Calculated properties

a-SiN0.099 (mass density 2.519 g cm⁻³); r2SCAN+rVV10 (remark: a learned potential made the glass); Young's modulus 129.227 GPa; mean coordination 3.927; mean bond length 2.259 Å; formation energy 0.108 eV/atom; pressure 3.172 GPa